DFT results

## rhombohedral AgCNS (space group R3m, rhombohedral)
r2SCAN results
cell volume (hexagonal axes, Z = 3): 270.6 Å³

## triclinic C18H16N2O4 (space group P-1, triclinic)
rVV10 results
volume of the unit cell: 372.6 Å³
number of atoms in the cell: 40
volume per atom: 9.314 Å³

## rhombohedral ZnBeSiO4 (space group R-3, rhombohedral)
r2SCAN results
volume of the unit cell (hexagonal axes): 1319 Å³
number of formula units Z: 18

## monoclinic In2TeS4 (space group C2/m, monoclinic)
rev-vdW-DF2 results
unit cell volume (Z = 2): 365.3 Å³

## tetragonal Ni18Al4GaSi (space group I4/mmm, tetragonal)
r2SCAN results
cell volume: 522.4 Å³
number of formula units Z: 2
volume per atom: 10.88 Å³

## Cs2ZnGeCl6 (space group Fm-3m)
vdW-DF3-opt1 results
unit cell volume (40 atoms): 1051 Å³

## trigonal GeSiCSn (space group P3m1, trigonal)
PBE results
unit-cell volume (Z = 1): 75.88 Å³

## rhombohedral PbSnS2 (space group R-3m, rhombohedral)
MS2 results
unit-cell volume (hexagonal axes): 301.9 Å³
number of formula units Z: 3

## orthorhombic Y2Pt10Al3Ga (space group Amm2, orthorhombic)
r2SCAN results
volume of the unit cell: 507.1 Å³
number of formula units Z: 2

## orthorhombic SnSi3C2Ge2 (space group Pmm2, orthorhombic)
r2SCAN results
cell volume V: 131.8 Å³
number of formula units Z: 1

## rhombohedral Ru4GeSi3 (space group R3, rhombohedral)
r2SCAN results
unit cell volume (hexagonal axes): 321.6 Å³
number of formula units Z: 3
volume per atom: 13.40 Å³

## tetragonal CaSrTi2O6 (space group P4/mmm, tetragonal)
PBEsol results
unit-cell volume: 115.9 Å³
number of atoms in the cell: 10

## monoclinic Na2Au2Si (space group C2/c, monoclinic)
r2SCAN results
cell volume (Z = 4): 427.4 Å³

## orthorhombic ordered PbSe0.6Te0.4 (space group Immm, orthorhombic)
GFN1-xTB (tight binding) results
conventional cell volume: 551.7 Å³
number of atoms in the cell: 20
volume per atom: 27.59 Å³

## CsGeTaSe5 (space group P-1)
r²SCAN+rVV10 results
cell volume: 462.7 Å³
number of atoms in the cell: 16

## Li6NHBr2 (space group Fm-3m)
r²SCAN+D4 results
unit-cell volume (Z = 4): 581.6 Å³